Within DFT-PBEsol, the Pt$_2$Ni$_8$Ga (110) surface (C2/m) (slab thickness = 3.5 Å) is found to have a work function Φ of 5.01 eV.
Within DFT-r2SCAN, the Ti$_8$Sb (01$\bar{1}$2) surface (R$\bar{3}$) is found to have a work function Φ of 3.53 eV.